Simulation summary

r2SCAN run on AuAg2Ca (Cmcm, no. 63) finished: hull distance = 43 meV/atom, atomisation energy per atom = 3.20 eV per atom, density of states at the Fermi energy = 0.32 per eV per atom, γ_bare = 3.00 mJ/(mol K²), calculated density = 8.75 g cm⁻³, formation energy E_f calculated with spin–orbit coupling (SOC) = -0.391 eV per atom
r2SCAN run on Pt4PdV5 (P4/mmm, no. 123) finished: hull distance = 52 meV/atom, atomisation energy per atom = 5.57 eV per atom, density of states at the Fermi energy = 0.74 per eV per atom, γ_bare = 17.5 mJ/(mol K²), calculated density = 13.34 g cm⁻³, formation energy E_f calculated with spin–orbit coupling (SOC) = -0.550 eV per atom
r2SCAN run on NbNa3O4 (C2/m, no. 12) finished: vibrational entropy at 50 K = 8.8 J/(mol K), vibrational entropy at 100 K = 37.6 J/(mol K), vibrational entropy at 200 K = 106.4 J/(mol K), vibrational entropy at 298 K = 164.8 J/(mol K), vibrational entropy at 600 K = 288.0 J/(mol K), vibrational entropy at 1000 K = 386.4 J/(mol K)
PBEsol+DMFT run on TiSn2Te3Se3 (P1, no. 1) finished: γel = 10.485 mJ/(mol K²)
r2SCAN+rVV10, quasi-harmonic to first order, at constant pressure, with the electrons' part, if any run on Zn2Ba2Sb3 (C2/m, no. 12) finished: constant-pressure heat capacity Cp at 300 K computed with the r2SCAN functional = 174.3 J/(mol K)
PBEsol+DMFT run on FeB-type MnB (Pnma, no. 62), under biaxial strain of +1.5% in the (010) plane, other dimensions fixed finished: γel = 21.08 mJ/(mol K²) [measured: unstrained MnB (Pnma): Sommerfeld coefficient = 5.48 mJ/(mol K²)]
r2SCAN run on fluorite-type Ga2Au finished: superconducting gap Δ = 0.17 meV, relative spread of the superconducting gap = 34 %, London penetration depth λL = 32 nm, coherence length ξ = 950 nm, electronic heat capacity coefficient renormalised by electron-phonon coupling = 3.2 mJ/(K² mol of formula units), spin-summed density of states at the Fermi energy = 0.29 per eV per atom [measured: Sommerfeld coefficient = 2.7 mJ/(mol K²) (CaF2 type, low-temperature calorimetry)]
PBEsol+DMFT run on Cu3NiCo (Imm2, no. 44), +5.4% [001]/[010] shear strain finished: γel = 55.65 mJ/(mol K²)